DFT results

| Crystal | Symmetry | Method | Result |
|---|---|---|---|
| Ga1 Mn3 | #225 | r²SCAN | interband contribution to ε2 at 3 eV 13; interband contribution to ε2 at 5 eV 11 |
| ZnAlF6 | R-3 | r²SCAN | interband contribution to ε2 at 0.5 eV 16; interband contribution to ε2 at 0.75 eV 12; interband contribution to ε2 at 1 eV 5.3; interband contribution to ε2 at 1.25 eV 3.7; interband contribution to ε2 at 1.5 eV 1.8; interband contribution to ε2 at 2 eV 0.96 |
| C3 V4 Zn1 | #194 | r²SCAN | interband contribution to ε2 at 0.5 eV 51; interband contribution to ε2 at 0.75 eV 40; interband contribution to ε2 at 1 eV 41; interband contribution to ε2 at 1.25 eV 47; interband contribution to ε2 at 1.5 eV 48; interband contribution to ε2 at 2 eV 25 |
| Ag3Zn4In | Pmma | r²SCAN | interband contribution to ε2 at 3 eV 7.5; interband contribution to ε2 at 5 eV 2.4 |
| Ir5 Rh4 | #139 | r²SCAN | interband contribution to ε2 at 0.5 eV 169; interband contribution to ε2 at 0.75 eV 79; interband contribution to ε2 at 1 eV 58; interband contribution to ε2 at 1.25 eV 48; interband contribution to ε2 at 1.5 eV 44; interband contribution to ε2 at 2 eV 38 |
| Cu3Ga | Imm2 | r²SCAN | interband contribution to ε2 at 0.5 eV 58; interband contribution to ε2 at 0.75 eV 23; interband contribution to ε2 at 1 eV 14; interband contribution to ε2 at 1.25 eV 12; interband contribution to ε2 at 1.5 eV 16; interband contribution to ε2 at 2 eV 9.6 |
| Cu1 Ni5 Te8 | #216 | r²SCAN | interband contribution to ε2 at 3 eV 8.1; interband contribution to ε2 at 5 eV 7.3 |
| Ti3NbC2P2 | P3m1 | r²SCAN | interband contribution to ε2 at 0.5 eV 47; interband contribution to ε2 at 0.75 eV 33; interband contribution to ε2 at 1 eV 30; interband contribution to ε2 at 1.25 eV 27; interband contribution to ε2 at 1.5 eV 24; interband contribution to ε2 at 2 eV 18 |